[r2SCAN] Cd2SnSiP4 (I-4): formation energy from the elements = -0.23 eV/atom